Computed values

DFT (r2SCAN) predicts that monoclinic Rb₂TeBrCl₃I₂ (Cm) has a conventional cell volume of 666.4 Å³ and a number of atoms in the cell of 18. DFT (r2SCAN) predicts that orthorhombic K₃Fe₆Co₁₈GeP₁₄ (Cmm2) has a conventional cell volume of 1163 Å³ and a number of atoms in the cell of 84. OFR2 predicts that tetragonal CuHf₂As₃ (P4̄m2) has a conventional cell volume (6 atoms) of 105.8 Å³. r2SCAN+U gives Ni2MoO5 (P-1) a conventional cell volume of 170.7 Å³ and a number of formula units Z of 2.